Calculated properties

monoclinic K$_2$S$_2$O$_7$ (Cm) by r2SCAN meta-GGA → magnetic moment 0.00 μB/formula unit
CaTiTeO6 (P312) by r2SCAN+rVV10 → magnetic moment 0.00 μB/formula unit
rhombohedral Ca$_5$Fe$_6$O$_{14}$ (R-3) by r2SCAN meta-GGA → magnetic moment 0.00 μB/formula unit
orthorhombic GdPd (Cmcm) by B3LYP → magnetic moment 7.23 μB/formula unit
tetragonal SrMnGe (P4/nmm) by AM05 (remark: other calculations of this phase find no net moment) → magnetic moment 2.17 μB/formula unit
tetragonal Mn$_5$Pb$_2$Al (I4/mmm) by HSE06 hybrid DFT (remark: doubtful: it relaxed to a cell whose proportions differ from the given one's by over 8%; another spin order may be lower) → magnetic moment 21.38 μB/formula unit
orthorhombic Cs$_4$SCl$_2$ (Cmmm) by r2SCAN+rVV10 → magnetic moment 0.00 μB/formula unit
Ca2Co2Br (P63/mmc) by r2SCAN meta-GGA (remark: the magnetic order is undecided) → magnetic moment 2.28 μB/formula unit
tetragonal NaBiV$_2$O$_6$ (I4mm) by DFT (PBEsol) → magnetic moment 0.00 μB/formula unit
cubic BeTe (F-43m) by DFT (PBEsol) → magnetic moment 0.00 μB/formula unit
Heusler ErAu$_2$In by r2SCAN meta-GGA (remark: 4f moments left out) → magnetic moment 0.00 μB/formula unit
Mg2ZnN2 (Cc) by HSE06 hybrid DFT → magnetic moment 0.00 μB/formula unit